DFT results

When Mg6TlIn2 in P-62m is calculated with r2SCAN, the unit cell volume is 203.7 Å³ and the number of formula units Z is 1. We ran PBEsol on Hf3TiN4Se2 in Cm, monoclinic and found that its unit cell volume is 284.4 Å³ and its number of formula units Z is 2. We ran r2SCAN on TiAl3-type HfGa3 and found that its unit cell volume is 134.3 Å³ and its number of atoms in the cell is 8. When ruthenium tetraboride in Pmmn, orthorhombic is calculated with r2SCAN, the unit cell volume (Z = 2) is 80.80 Å³. We ran r2SCAN on Lu3ZrHgTl3 in P4mm, tetragonal and found that its unit cell volume is 192.6 Å³ and its number of atoms in the cell is 8. When Ti4AgIn in Cmmm, orthorhombic is calculated with r2SCAN, the unit cell volume (12 atoms) is 213.2 Å³ and the volume per atom is 17.77 Å³. We ran vdW-DF3-opt1 on LiIrSi2O6 in R3, rhombohedral and found that its unit cell volume (hexagonal axes) is 258.6 Å³ and its number of atoms in the cell is 30. When Ga2ZrO3 in P-31m is calculated with r2SCAN, the unit cell volume is 371.3 Å³ and the number of atoms in the cell is 24. We ran PET-OMAD-S (machine-learned potential) on Sn2Ge2Pb3 in R3m, rhombohedral and found that its unit cell volume (hexagonal axes) is 1420 Å³, its number of atoms in the cell is 42 and its volume per atom is 33.82 Å³. We ran r2SCANh on Na2PdH3 in Cmmm, orthorhombic and found that its unit cell volume (24 atoms) is 351.8 Å³. We ran r2SCAN on NbPt3 in P4/mmm, tetragonal and found that its unit cell volume (Z = 1) is 63.03 Å³. We ran BLYP on Sr2InNbO6 in P21/c and found that its unit cell volume (Z = 2) is 283.8 Å³. When TaZr3C2N2 in P-6m2, hexagonal is calculated with r2SCAN, the unit cell volume is 96.15 Å³ and the number of formula units Z is 1. When Pd8AgZn2 in Immm, orthorhombic is calculated with PBEsol, the unit cell volume is 327.4 Å³ and the number of atoms in the cell is 22. When sodium cuprate(III) in C2/m, monoclinic is calculated with PBEsol+U, the unit cell volume (Z = 2) is 89.83 Å³. When HfSnS2Se2 in P-3m1, trigonal is calculated with r2SCAN+rVV10, the unit cell volume is 144.3 Å³ and the number of formula units Z is 1. We ran r2SCAN on stannite-type Cu2CdGeTe4 and found that its unit cell volume is 458.7 Å³ and its number of formula units Z is 2. When Rb2Li2SiO4 in C2/m, monoclinic is calculated with PBEsol, the unit cell volume is 208.5 Å³ and the number of atoms in the cell is 18. We ran rVV10 on corundum-type rhodium(III) oxide and found that its unit cell volume (hexagonal axes) is 333.0 Å³, its number of formula units Z is 6 and its volume per atom is 11.10 Å³. When CaBeB2O5 in P2_1/c, monoclinic is calculated with r2SCAN, the unit cell volume (Z = 4) is 327.2 Å³ and the volume per atom is 9.090 Å³. We ran PBE+D3 on La2S2Te in I4/mmm, tetragonal and found that its unit cell volume is 297.6 Å³, its number of atoms in the cell is 10 and its volume per atom is 29.76 Å³. We ran r2SCAN on CdZnI4 in P-43n, cubic and found that its unit cell volume is 1913 Å³, its number of atoms in the cell is 36 and its volume per atom is 53.13 Å³. We ran B3LYP on orthorhombic dysprosium orthoferrite and found that its unit cell volume (Z = 4) is 230.2 Å³. We ran PBE on Ta2MoCN2 in Amm2 and found that its unit cell volume (Z = 2) is 137.7 Å³ and its volume per atom is 11.47 Å³. When Y3Fe2C3 in I4/mmm, tetragonal is calculated with r2SCAN, the unit cell volume is 257.6 Å³ and the number of atoms in the cell is 16. When TaFeNiAl in F-43m, cubic is calculated with revTPSS, the unit cell volume (16 atoms) is 207.6 Å³ and the volume per atom is 12.98 Å³. When orthorhombic distrontium germanide is calculated with r2SCAN, the unit cell volume (12 atoms) is 404.5 Å³. We ran PBE on Rb2CdHfS4 in P-6m2, hexagonal and found that its unit cell volume (Z = 1) is 257.6 Å³. When Mg3ZnSe4 in P-43m, cubic is calculated with WC, the unit cell volume is 201.6 Å³ and the number of atoms in the cell is 8. We ran r2SCAN on ditungsten carbide in Pbcn, orthorhombic and found that its unit cell volume is 149.3 Å³ and its number of formula units Z is 4. We ran rVV10 on SnGeSe4 in P-3m1, trigonal and found that its unit cell volume is 151.0 Å³ and its number of atoms in the cell is 6. We ran HSE06 on SrNb2Se6 in P-31m and found that its unit cell volume (Z = 1) is 255.3 Å³.